[r2SCAN+rVV10] Bi6WO12 [R-3], at 300 K: cubic anharmonicity of the forces at classical thermal amplitudes as a percentage of the harmonic term = 17, four-phonon scattering as a percentage of all scattering of heat-carrying phonons = 11, percentage contribution of tunneling to thermal conductivity = 24